r2SCAN+rVV10 predicts that LaPuCl₆ [#174] has a volume of the conventional unit cell of 204.7 Å³, a number of formula units Z of 1 and a volume per atom of 25.59 Å³.

MS2 gives HfCo₂In [#225] a unit cell volume (Z = 4) of 235.3 Å³.

r2SCAN+D3(BJ) predicts that In₃GaGe₄O₁₄ [#166] has a unit cell volume (hexagonal axes) of 672.0 Å³ and a number of atoms in the cell of 66.

r2SCAN+rVV10 predicts that Ca₃Mn₃SnGe₂ [#67] has a volume of the unit cell (36 atoms) of 804.2 Å³.